Calculations on rhombohedral AuBi2Te (R-3m, rhombohedral) with r²SCAN+rVV10 yield a states at the Fermi level per eV per atom of its element (Au 5d) of 0.081, a states at the Fermi level per eV per atom of its element (Bi 6s) of 0.022, a states at the Fermi level per eV per atom of its element (Bi 6p) of 0.66, a states at the Fermi level per eV per atom of its element (Te 5s) of 0.035 and a states at the Fermi level per eV per atom of its element (Te 5p) of 0.51.

Calculations on Ba2Mg4Ni2ZnCd (P4mm) with PBEsol (remark: without LO-TO splitting) yield a top optical phonon of 246 cm⁻¹.